First-principles data

compound  space group  case  functional  remark  energy of formation [eV]
V<sub>3</sub>S<sub>4</sub> (trivanadium tetrasulfide)  P6<sub>3</sub>/m, hexagonal  neutral vacancy on the S sublattice, site 6h at 0.36 0.31 0.25, S-rich  DFT-r2SCAN  -  3.32
Pt2PdF9  P321  neutral Pt vacancy, 36-atom cell, from the pure elements  SG4  doubtful: it includes the strain energy of another functional's geometry  1.10
Y<sub>3</sub>Ir<sub>2</sub>Pd  Cmmm, orthorhombic  neutral Pd-on-Ir antisite, 24-atom cell, from the pure elements  optB88-vdW  doubtful: it includes the strain energy of another functional's geometry  -0.06
I-copper tungsten selenide  -  neutral vacancy on the W sublattice, W-rich  r²SCAN+rVV10  -  3.70
CsRbC<sub>2</sub>  Pnma, orthorhombic  neutral vacancy on the C sublattice, 32-atom cell, from the pure elements  DFT-r2SCAN  -  3.49
BaZnPF  P4/nmm, tetragonal  neutral vacancy on the Zn sublattice, Zn-rich  DFT-r2SCAN  -  2.08
Au<sub>6</sub>Cu<sub>3</sub>Ga<sub>2</sub>  P-1, triclinic  neutral Au-on-Ga antisite, 33-atom cell, from the pure elements  DFT (LDA)  doubtful: it includes the strain energy of another functional's geometry  0.56
BaCaZnTe3  Cmcm  neutral Zn vacancy, 36-atom cell, from the pure elements  DFT (LDA)  doubtful: it includes the strain energy of another functional's geometry  2.24
Pt<sub>2</sub>CuAl<sub>6</sub>  Immm, orthorhombic  neutral Al-on-Cu antisite, 36-atom cell, from the pure elements  DFT (LDA)  doubtful: it includes the strain energy of another functional's geometry  0.63
K<sub>2</sub>CdAsH  P2<sub>1</sub>/m, monoclinic  neutral O interstitial defect, 30-atom cell, from the pure elements  DFT-HSE06  -  -3.32
Cd3Zn5S4Se4  P3m1  neutral Cd vacancy (site 2 of 3), 48-atom cell, from the pure elements  r²SCAN+D3(BJ)  doubtful: it includes the strain energy of another functional's geometry  3.29
PtTeSe<sub>4</sub>  -  neutral Pt-on-Se antisite (next to 2 Pt and 1 Te) in a sheet, 36-atom cell, from the pure elements  DFT-r2SCAN  -  1.48
AgCu<sub>4</sub>AuSn<sub>2</sub>  Amm2, orthorhombic  neutral Sn-on-Cu antisite (site 1 of 2), 32-atom cell, from the pure elements  MACE-MPA-0 (machine-learned potential)  -  1.02
T2-Ta<sub>5</sub>B<sub>2</sub>Si  I4/mcm, tetragonal  neutral B self-interstitial, 32-atom cell, from the pure elements  DFT-HSE06  doubtful: it includes the strain energy of another functional's geometry  2.15
Ba<sub>2</sub>CaB<sub>6</sub>O<sub>12</sub>  R-3, rhombohedral  neutral vacancy on the Ca sublattice, Ca-rich  DFT-r2SCAN  -  11.90
orthorhombic bismuth manganese trioxide  -  neutral vacancy on the O sublattice, site 8d at 0.21 0.55 0.67, O-rich  r²SCAN+U  -  2.65
SrPb<sub>3</sub>Ti<sub>4</sub>O<sub>12</sub>  Amm2, orthorhombic  neutral O self-interstitial, 40-atom cell, from the pure elements  DFT-PBEsol  -  1.43
CaAuZn<sub>2</sub>Ge  I4mm, tetragonal  neutral Ca-on-Au antisite, 25-atom cell, from the pure elements  vdW-DF3-opt1  doubtful: it includes the strain energy of another functional's geometry  1.74
NbIrNi<sub>4</sub>  F-43m, cubic  neutral vacancy on the Nb sublattice, 24-atom cell, from the pure elements  DFT-HSE06  doubtful: it includes the strain energy of another functional's geometry  2.96
YBO<sub>2</sub>Se  Cmc2<sub>1</sub>, orthorhombic  neutral vacancy on the Y sublattice, Y-rich  DFT-r2SCAN  -  9.79
1T-hafnium(IV) selenide  -  neutral vacancy on the Se sublattice, Se-rich  r²SCAN+rVV10  -  3.69
NbRuB  Pmma, orthorhombic  neutral vacancy on the Nb sublattice, site 4i at 0.04 0 0.78, Nb-rich  DFT-r2SCAN  -  3.07
Ta2Ir2AlSb  Fdd2  neutral Al vacancy, 24-atom cell, from the pure elements  DFT-PBEsol  -  5.04
Ti<sub>2</sub>NbZn  I4/mmm, tetragonal  neutral N interstitial defect, 36-atom cell, from the pure elements  WC  doubtful: it includes the strain energy of another functional's geometry  -3.38
AgSbO<sub>3</sub> (silver metaantimonate)  C2/m, monoclinic  neutral vacancy on the O sublattice (site 2 of 2), 30-atom cell, from the pure elements  SCAN+rVV10  doubtful: it includes the strain energy of another functional's geometry  3.47
HfZrTaSe<sub>6</sub>  -  neutral Ta-on-Hf antisite in a sheet, 36-atom cell, from the pure elements  PET-OMAD-S (machine-learned potential)  -  1.51
Ti<sub>6</sub>InBi  Amm2, orthorhombic  neutral vacancy on the Ti sublattice (site 3 of 4), 32-atom cell, from the pure elements  DFT-HSE06  doubtful: it includes the strain energy of another functional's geometry  1.24
BaAgZr<sub>2</sub>F<sub>11</sub>  I4<sub>1</sub>/a, tetragonal  neutral vacancy on the F sublattice, site 16f at 0.07 0.04 0.17, F-rich  DFT-r2SCAN  -  5.42
CrMn<sub>2</sub>Co  P4/mmm, tetragonal  neutral Cr-on-Co antisite, 32-atom cell, from the pure elements  DFT-r2SCAN  doubtful  2.25
GaAl3As4  Cm  neutral As interstitial, 32-atom cell, from the pure elements  DFT (LDA)  doubtful: it includes the strain energy of another functional's geometry  3.08
K<sub>4</sub>Ta<sub>3</sub>NbO<sub>12</sub>  Im-3m, cubic  neutral vacancy on the O sublattice (next to 1 Nb and 1 Ta), 40-atom cell, from the pure elements  vdW-DF-C09  doubtful: it includes the strain energy of another functional's geometry  6.22
Hf4S2Se5Te  P3m1  neutral Se-on-S antisite (site 2 of 2), 48-atom cell, from the pure elements  DFT (LDA)  doubtful: it includes the strain energy of another functional's geometry  0.48